Computed values

| crystal | space group | system | experiment | theory | remark | result |
|---|---|---|---|---|---|---|
| gallium antimonate (GaSbO4) | C2/m, no. 12 | - | - | MVS | - | calculated lowest direct band-gap energy E_dir 2.833 eV |
| CaHgSiO4·H2O | Cc, no. 9 | - | - | r2SCAN | - | Hg 5d orbital occupancy per atom 9.8; DOS-weighted average of E − E_VBM over occupied Hg 5d states -5.32 eV; H 1s orbital occupancy per atom 0.4; DOS-weighted average of E − E_VBM over occupied H 1s states -6.89 eV; Si 3p orbital occupancy per atom 0.9; DOS-weighted average of E − E_VBM over occupied Si 3p states -3.63 eV |
| YAG (yttrium aluminium garnet) | Ia-3d, no. 230 | - | optical gap = 6.2 eV (garnet, approximate, ultraviolet absorption) | BLYP | - | calculated min. direct gap 4.63 eV |
| Bi2PbO6 | P4_2/mnm, no. 136 | - | - | r2SCAN | - | spectral reflectance R(λ) at 450 nm 17 %; spectral reflectance R(λ) at 550 nm 15 %; spectral reflectance R(λ) at 633 nm 14 %; spectral reflectance R(λ) at 650 nm 15 % |
| ScGe2TaO8 | I-4m2, no. 119 | - | - | r2SCAN | signs depend on the cell's orientation | linear electrooptic coefficient r51 (ionic term) -1.89 pm/V; linear electrooptic coefficient r13 (ionic term) -0.68 pm/V |
| LiB3C3N2 | Pnma | (001) surface | - | r2SCAN | - | surface energy 0.3 J m⁻² |
| Ca5Zn | P4/mmm | - | - | r2SCAN | - | electric field gradient Vzz at Zn 0.25 ×10²¹ V/m²; asymmetry parameter of the electric field gradient at Zn 0.00; Zn quadrupolar coupling magnitude 0.745 MHz; highest Zn NQR frequency 0.224 MHz |
| Bi3CaBa | Pnna, no. 52 | - | - | r2SCAN+rVV10 | - | electronic density of states N(EF) with SO coupling 0.27 per eV per atom |